DFT results

r2SCAN + spin-orbit coupling predicts that conduction electrons in K₅Te₃ (potassium telluride) (I4/m) (remark: The undoped crystal's own electrons and holes change the coefficient by 10 μV/K or more up to 10¹⁸ per cm³ at 300 K, up to 10¹⁹ at 600 K and up to 10²⁰ at 900 K, and the second set's often at heavier doping and lower temperature too. Those values hang on the gap, and on giving electrons and holes the same relaxation time. r2SCAN usually makes a gap too narrow. HSE06 gives these bands a gap of 0.75 eV) has a maximum power factor divided by relaxation time at 300 K of 26 ×10¹⁰ W/(m K² s), a maximum power factor divided by relaxation time at 600 K of 36 ×10¹⁰ W/(m K² s) and a maximum power factor divided by relaxation time at 900 K of 41 ×10¹⁰ W/(m K² s). HSE06 + spin-orbit coupling gives conduction electrons in BaO₆PbSi₂ (Cmcm) a maximum power factor divided by relaxation time at 300 K of 11 ×10¹⁰ W/(m K² s), a maximum power factor divided by relaxation time at 600 K of 19 ×10¹⁰ W/(m K² s) and a maximum power factor divided by relaxation time at 900 K of 24 ×10¹⁰ W/(m K² s). r2SCAN + spin-orbit coupling predicts that electrons in Li2O2 (P-62m) has a maximum power factor divided by relaxation time at 300 K of 44 ×10¹⁰ W/(m K² s), a maximum power factor divided by relaxation time at 600 K of 120 ×10¹⁰ W/(m K² s) and a maximum power factor divided by relaxation time at 900 K of 180 ×10¹⁰ W/(m K² s). r2SCAN + spin-orbit coupling gives holes in Na₅ReO₆ (sodium rhenium oxide) (C2/m) (remark: The holes are so heavy that they may hop rather than move in bands, which the calculation assumes) a maximum power factor divided by relaxation time at 300 K of 12 ×10¹⁰ W/(m K² s), a maximum power factor divided by relaxation time at 600 K of 11 ×10¹⁰ W/(m K² s) and a maximum power factor divided by relaxation time at 900 K of 10 ×10¹⁰ W/(m K² s). HSE06 + spin-orbit coupling gives conduction electrons in YAuO₂ (yttrium gold oxide) (R3̄m) a maximum power factor divided by relaxation time at 300 K of 11 ×10¹⁰ W/(m K² s), a maximum power factor divided by relaxation time at 600 K of 29 ×10¹⁰ W/(m K² s) and a maximum power factor divided by relaxation time at 900 K of 51 ×10¹⁰ W/(m K² s). r2SCAN + spin-orbit coupling gives conduction electrons in YP₇ (yttrium phosphide) (P2₁/c) (remark: The undoped crystal's own electrons and holes change the coefficient by 10 μV/K or more up to 10¹⁸ per cm³ at 600 K and up to 10¹⁹ at 900 K, and the second set's often at heavier doping and lower temperature too. Those values hang on the gap, and on giving electrons and holes the same relaxation time. r2SCAN usually makes a gap too narrow. HSE06 gives these bands a gap of 1.14 eV) a maximum power factor divided by relaxation time at 300 K of 9.5 ×10¹⁰ W/(m K² s), a maximum power factor divided by relaxation time at 600 K of 22 ×10¹⁰ W/(m K² s) and a maximum power factor divided by relaxation time at 900 K of 33 ×10¹⁰ W/(m K² s). r2SCAN + spin-orbit coupling predicts that holes in HoIrSi₃ (holmium iridium silicide) (I4mm) (remark: The undoped crystal's own electrons and holes change the coefficient by 10 μV/K or more up to 10²¹ per cm³ at 300 K, up to 10²¹ at 600 K and up to 10²¹ at 900 K, and the second set's often at heavier doping and lower temperature too. Those values hang on the overlap, and on giving electrons and holes the same relaxation time. In the DFT code and without spin-orbit coupling, HSE06 gives these bands no gap) has a maximum power factor divided by relaxation time at 300 K of 0.19 ×10¹⁰ W/(m K² s), a maximum power factor divided by relaxation time at 600 K of 0.57 ×10¹⁰ W/(m K² s) and a maximum power factor divided by relaxation time at 900 K of 0.95 ×10¹⁰ W/(m K² s). r2SCAN + spin-orbit coupling predicts that holes in CdSc2S4 (Fd-3m) has a maximum power factor divided by relaxation time at 300 K of 13 ×10¹⁰ W/(m K² s), a maximum power factor divided by relaxation time at 600 K of 36 ×10¹⁰ W/(m K² s) and a maximum power factor divided by relaxation time at 900 K of 58 ×10¹⁰ W/(m K² s). r2SCAN + spin-orbit coupling predicts that holes in chalcopyrite InLiSe₂ has a maximum power factor divided by relaxation time at 300 K of 8.7 ×10¹⁰ W/(m K² s), a maximum power factor divided by relaxation time at 600 K of 26 ×10¹⁰ W/(m K² s) and a maximum power factor divided by relaxation time at 900 K of 44 ×10¹⁰ W/(m K² s). HSE06 + spin-orbit coupling gives conduction electrons in Sr₂Cu₂O₅ (strontium copper oxide) (Pbam) a maximum power factor divided by relaxation time at 300 K with a Seebeck coefficient magnitude of at least 100 μV/K of 6.9 ×10¹⁰ W/(m K² s). r2SCAN + spin-orbit coupling predicts that conduction electrons in CaYAgSe₃ (calcium yttrium silver selenide) (P2₁/m) (remark: The undoped crystal's own electrons and holes change the coefficient by 10 μV/K or more up to 10¹⁸ per cm³ at 900 K, and the second set's often at heavier doping and lower temperature too. Those values hang on the gap, and on giving electrons and holes the same relaxation time. r2SCAN usually makes a gap too narrow. HSE06 gives these bands a gap of 1.52 eV) has a maximum power factor divided by relaxation time at 300 K of 3.9 ×10¹⁰ W/(m K² s), a maximum power factor divided by relaxation time at 600 K of 11 ×10¹⁰ W/(m K² s) and a maximum power factor divided by relaxation time at 900 K of 18 ×10¹⁰ W/(m K² s). HSE06 + spin-orbit coupling predicts that holes in MgSn₂O₃ (magnesium tin oxide) (Pnma) has a maximum power factor divided by relaxation time at 600 K of 14 ×10¹⁰ W/(m K² s) and a maximum power factor divided by relaxation time at 900 K of 22 ×10¹⁰ W/(m K² s).